DFT-PBEsol gives Ba2SrCdTe4 in Imma (Imma order with 46% unlike pairs) a total-energy difference E − E(ordered P2/m) of 0.137 meV per atom.